Calculated properties

TaZnGa2 (No. 65) was studied in GGA-PBEsol, where its unit cell volume (Z = 2) equals 123.4 Å³.
silver aluminum selenide (No. 31) was studied in r²SCAN, where its unit cell volume (8 atoms) equals 199.2 Å³.
Na3MoO4Cl (No. 129) was studied in HSEsol, where its unit cell volume (Z = 2) equals 291.8 Å³.
Within PET-OMat-S (machine-learned potential), Ti4WIn3 (No. 123) is found to have a unit cell volume of 149.3 Å³, a number of atoms in the cell of 8 and a volume per atom of 18.66 Å³.
Within PET-OMat-S (machine-learned potential), Ca2TiMnO6 (No. 123) (remark: not the ground state) is found to have a unit cell volume of 113.7 Å³ and a number of formula units Z of 1.
Zr2TaRu6In3 (No. 65) was studied in PET-OMAD-S (machine-learned potential), where its unit cell volume (24 atoms) equals 389.1 Å³.
Cd3Al2SnO8 (No. 8) was studied in GGA-PBEsol, where its unit cell volume (28 atoms) equals 342.8 Å³ and its volume per atom equals 12.24 Å³.
Within PET-OMat-S (machine-learned potential), LaNi4Si (No. 65) is found to have a unit cell volume (Z = 2) of 172.3 Å³.
Au5Zn4Al (No. 123) was studied in r²SCAN, where its unit cell volume equals 156.9 Å³ and its number of formula units Z equals 1.
Within MACE-MPA-0 (machine-learned potential), chalcopyrite magnesium silicon arsenide is found to have a unit cell volume of 384.7 Å³ and a number of atoms in the cell of 16.
Within GGA-PBEsol, Y5Si2O12 (No. 12) is found to have a unit cell volume of 455.7 Å³ and a number of atoms in the cell of 38.
Within GGA-PBEsol, bismuth scandate (No. 156) is found to have a unit cell volume (5 atoms) of 65.66 Å³.
Cs2AgAl3F12 (No. 166) was studied in r²SCAN, where its unit cell volume (hexagonal axes) equals 794.9 Å³ and its number of formula units Z equals 3.
Mg19Zn21Al4Si40P84 (C2) was studied in LAK, where its unit cell volume equals 6811 Å³ and its number of atoms in the cell equals 336.
Y3VO6 (No. 148) was studied in r2SCAN+U, where its unit cell volume (hexagonal axes) equals 816.0 Å³ and its number of atoms in the cell equals 60.
Within optB88-vdW, TaNbW2 (No. 15) is found to have a unit cell volume of 271.1 Å³ and a number of formula units Z of 4.
Li2Be2PAs (P-6m2) was studied in r²SCAN, where its unit cell volume equals 88.71 Å³ and its number of formula units Z equals 1.
3R-calcium disilicide was studied in MACE-MPA-0 (machine-learned potential), where its unit cell volume (hexagonal axes, 9 atoms) equals 197.9 Å³.
Ti2VNi3 (No. 166) was studied in PET-MAD-S 1.6 (machine-learned potential), where its unit cell volume (hexagonal axes, Z = 3) equals 230.2 Å³.
InBAsSb (No. 6) was studied in GGA-PBEsol, where its unit cell volume equals 181.0 Å³ and its number of atoms in the cell equals 8.
AgSbOS (No. 57) was studied in r²SCAN, where its unit cell volume (32 atoms) equals 607.4 Å³.
Y4Al4O11 (No. 1) was studied in r2SCAN+rVV10, where its unit cell volume equals 201.4 Å³, its number of formula units Z equals 1 and its volume per atom equals 10.60 Å³.
Tc2Fe3Ga3 (Immm) was studied in r²SCAN, where its unit cell volume equals 212.6 Å³ and its number of formula units Z equals 2.
Within r2SCAN+U+rVV10, KMnIn2Cl5 (Cmc21) is found to have a unit cell volume (Z = 4) of 1000 Å³ and a volume per atom of 27.78 Å³.